First-principles data

Ni4As3P2(0001) surface (P-6m2)
functional: r2SCAN
remark: on (0001), next to P
energy of H2S's fragments side by side in r2SCAN: -1.28 eV